Calculated properties

## Li₃YBr₆ (lithium yttrium bromide) [C2/m]
r2SCAN+rVV10 results
density: 3.84 g/cm³
energy relative to competing phases: 5 meV atom⁻¹
cohesive energy (E_coh): 3.70 eV per atom

## LiPtAs [P2₁3]
r2SCAN meta-GGA results
density: 8.27 g/cm³
cohesive energy (E_coh): 3.90 eV per atom
DOS at EF: 0.28 per eV per atom

## Sr₂SCl₂ [P-3m1]
r2SCAN+rVV10 results
density: 3.28 g/cm³
energy relative to competing phases: 56 meV atom⁻¹
cohesive energy (E_coh): 4.62 eV per atom

## Ag₃Au₃Sb₂S₆ [P1]
r2SCAN+rVV10 results
density: 7.22 g/cm³
cohesive energy (E_coh): 3.38 eV per atom

## LaGdO₃ (lanthanum gadolinium oxide) [P2₁/c]
r2SCAN meta-GGA results
density: 7.46 g/cm³
energy relative to competing phases: 27 meV atom⁻¹
cohesive energy (E_coh): 6.97 eV per atom

## Zr2NS [P-3m1]
r2SCAN+rVV10 results
density: 6.40 g/cm³
cohesive energy (E_coh): 6.72 eV per atom
DOS at EF: 0.664 per eV per atom

## YAuO₂ [P6₃/mmc]
r2SCAN meta-GGA results
density: 8.00 g/cm³
energy relative to competing phases: 59 meV atom⁻¹
cohesive energy (E_coh): 5.75 eV per atom

## SrCd₂ [Fd-3m]
r2SCAN meta-GGA results
density: 6.24 g/cm³
energy relative to competing phases: 45 meV atom⁻¹
cohesive energy (E_coh): 1.65 eV per atom
DOS at EF: 0.59 per eV per atom

## PaAsO [P4/nmm]
r2SCAN meta-GGA results
density: 10.33 g/cm³
energy relative to competing phases: 12 meV atom⁻¹
cohesive energy (E_coh): 6.46 eV per atom
DOS at EF: 0.22 per eV per atom

## monoclinic LiYO₂
r2SCAN+rVV10 results
density: 4.13 g/cm³
energy relative to competing phases: 20 meV atom⁻¹
cohesive energy (E_coh): 6.11 eV per atom
expt.: LiYO2 (phase not stated): density 4.12 g/cm³

## CaSc₂Se₄ [P2/m]
r2SCAN+rVV10 results
density: 4.22 g/cm³
energy relative to competing phases: 13 meV atom⁻¹
cohesive energy (E_coh): 5.13 eV per atom

## ScMg2 [I4/mmm]
r2SCAN meta-GGA results
density: 2.26 g/cm³
cohesive energy (E_coh): 2.51 eV per atom
DOS at EF: 0.694 per eV per atom

## Li₉Mg₃Ir₄ [Pm-3m]
r2SCAN meta-GGA results
density: 6.91 g/cm³
cohesive energy (E_coh): 3.03 eV per atom
DOS at EF: 0.36 per eV per atom

## KH₄F₅ [I4₁/a]
r2SCAN+rVV10 results
density: 1.93 g/cm³
energy relative to competing phases: -1 meV atom⁻¹
cohesive energy (E_coh): 3.50 eV per atom
expt.: density 1.7 g/cm³ (scheelite type, single crystal, X-ray density, single-crystal X-ray diffraction)

## NaLiSr2H6 [Fm-3m]
r2SCAN+rVV10 results
density: 2.90 g/cm³
energy relative to competing phases: 73 meV atom⁻¹
cohesive energy (E_coh): 2.57 eV per atom

## Be₂(BH₄)F₃ [C2]
r2SCAN+rVV10 results
density: 1.54 g/cm³
energy relative to competing phases: 30 meV atom⁻¹
cohesive energy (E_coh): 4.24 eV per atom

## LaMg₂Cu [Cmcm]
r2SCAN meta-GGA results
density: 4.45 g/cm³
energy relative to competing phases: -9 meV atom⁻¹
cohesive energy (E_coh): 2.98 eV per atom
DOS at EF: 0.52 per eV per atom

## OsCl₅ (osmium(V) chloride) [C2/m]
r2SCAN meta-GGA results
density: 3.78 g/cm³
energy relative to competing phases: -62 meV atom⁻¹
cohesive energy (E_coh): 3.05 eV per atom

## Li₅Sc₆Mg₂Al₅ [P4/mmm]
DFT (PBEsol) results
density: 2.29 g/cm³
DOS at EF: 0.54 per eV per atom

## Mg₆SbPN₂ [I-42m]
r2SCAN meta-GGA results
density: 3.52 g/cm³
energy relative to competing phases: 24 meV atom⁻¹
cohesive energy (E_coh): 3.38 eV per atom

## ZrPtAl [P-6m2]
r2SCAN meta-GGA results
density: 9.69 g/cm³
cohesive energy (E_coh): 5.97 eV per atom
DOS at EF: 0.664 per eV per atom

## P₂NCl₇ [R-3]
r2SCAN+D4 results
density: 2.07 g/cm³

## Ti₂InB₂ [P6₃/mmc]
r2SCAN meta-GGA results
density: 5.98 g/cm³
energy relative to competing phases: -26 meV atom⁻¹
cohesive energy (E_coh): 5.63 eV per atom
DOS at EF: 0.30 per eV per atom

## chalcopyrite copper thiogallate [I-42d]
r2SCAN meta-GGA results
density: 4.41 g/cm³
cohesive energy (E_coh): 3.87 eV per atom
expt.: density 4.35 g/cm³ (gallite, calculated from X-ray cell)

## Cs₂MnVF₆ [Fm-3m]
r2SCAN+U results
density: 5.06 g/cm³
energy relative to competing phases: 1 meV atom⁻¹

## NaSbBr₆ [R-3]
r2SCAN meta-GGA results
density: 4.01 g/cm³
energy relative to competing phases: 37 meV atom⁻¹
cohesive energy (E_coh): 2.23 eV per atom

## RbHSeO₃ [P1]
r2SCAN meta-GGA results
density: 3.38 g/cm³
energy relative to competing phases: 15 meV atom⁻¹
cohesive energy (E_coh): 3.62 eV per atom

## GeF₂·H₂O [P2₁]
r2SCAN+D4 results
density: 3.17 g/cm³
energy relative to competing phases: 18 meV atom⁻¹

## TlTaCl₆ [P-3m1]
DFT (PBE) results
density: 2.46 g/cm³
energy relative to competing phases: 29 meV atom⁻¹
cohesive energy (E_coh): 3.67 eV per atom

## Na₂PbCl₄ [I4/mmm]
r2SCAN meta-GGA results
density: 3.46 g/cm³
energy relative to competing phases: 43 meV atom⁻¹
cohesive energy (E_coh): 3.21 eV per atom

## Y₂GeCl₂ [R-3m]
r2SCAN+rVV10 results
density: 4.06 g/cm³
energy relative to competing phases: -39 meV atom⁻¹
cohesive energy (E_coh): 5.03 eV per atom

## Ca₂NdMg₄Ge₄ [Imm2]
r2SCAN meta-GGA results
density: 4.10 g/cm³
energy relative to competing phases: 56 meV atom⁻¹
DOS at EF: 0.18 per eV per atom